First-principles data

Q: What does PET-OMat-S (machine-learned potential) give for Mo1 Ti1 in Cmmm, #65?
A: The cell volume V is 63.78 Å³ and the number of atoms in the cell is 4.

Task: estimate the PBEsol result for Au1 Pd1 Pt1 Ti1 in I-4m2, #119.
Answer: volume of the conventional unit cell (8 atoms) 121.5 Å³

Q: What does optB88-vdW give for C1 Ti1 W1 in P3m1, #156?
A: The unit-cell volume (3 atoms) is 37.79 Å³.

Q: What does PET-OMAD-S (machine-learned potential) give for B6As5Sb in Cm?
A: The cell volume is 343.1 Å³ and the number of formula units Z is 2.

Q: What does r²SCAN give for Pb3BiO6 in R-3?
A: The conventional cell volume (hexagonal axes, Z = 3) is 478.5 Å³.

Q: What does r²SCAN+SOC give for Ba1 Si1 Zn2 in P6₃/mmc, #194?
A: The unit cell volume is 188.2 Å³ and the number of atoms in the cell is 8.

Task: estimate the r²SCAN result for Ge1 Si3 Ti2 V2 in Pmmm, #47.
Answer: unit-cell volume 111.9 Å³ and number of formula units Z 1

Q: What does MACE-MPA-0 (machine-learned potential) give for Ag1 Hf1 Pd1 in I4mm, #107?
A: The volume of the conventional unit cell (6 atoms) is 107.9 Å³.

Q: What does r²SCANh give for O4 Ta1 Tl3 in P6₃/m, #176?
A: The unit cell volume is 393.8 Å³ and the number of formula units Z is 2.

Task: estimate the PBEsol result for rock-salt GeS in Fm-3m.
Answer: conventional cell volume (Z = 4) 152.1 Å³

Q: What does MACE-MPA-0+D3(BJ) (machine-learned potential) give for I6 Pb1 Si1 in C2, #5?
A: The unit cell volume (Z = 2) is 624.3 Å³.

Task: estimate the PBEsol+U result for LaFeO₃ (lanthanum orthoferrite) in P4/mbm, #127.
Answer: unit cell volume 120.7 Å³ and number of formula units Z 2